Simulation summary

We ran r²SCAN + spin-orbit coupling on holes in CaPtO3 (Cmcm) and found that its thermopower at 900 K for a doping level of 1e+18 cm⁻³ is 845 μV K⁻¹, its thermopower at 900 K for a doping level of 1e+19 cm⁻³ is 652 μV K⁻¹, its thermopower at 900 K for a doping level of 1e+20 cm⁻³ is 453 μV K⁻¹ and its thermopower at 900 K for a doping level of 1e+21 cm⁻³ is 254 μV K⁻¹.

When conduction electrons in LiHoS2 (R-3m) is calculated with HSE06, the thermopower at 900 K for a doping level of 1e+18 cm⁻³ is -653 μV K⁻¹, the thermopower at 900 K for a doping level of 1e+19 cm⁻³ is -455 μV K⁻¹, the thermopower at 900 K for a doping level of 1e+20 cm⁻³ is -261 μV K⁻¹ and the thermopower at 900 K for a doping level of 1e+21 cm⁻³ is -100 μV K⁻¹.